DFT results

[r²SCAN] Ca2HfGeO6 [P21/c], temperature: 300, carriers: electrons, doping: 19: mobility of electrons at 300 K by AMSET along the second-best axis = 50 cm²/(V s), share of polar phonons in the pure crystal's scattering of electrons at 300 K = 96 %, rate at which polar phonons scatter electrons in the pure crystal at 300 K = 45.5 per ps, mobility with 10¹⁹ electrons per cm³ at 300 K by AMSET = 63 cm²/(V s), conductivity with 10¹⁹ electrons per cm³ at 300 K by AMSET = 101 S/cm, peak power factor with electrons at 300 K by AMSET along the best axis = 17.1 μW/(cm K²)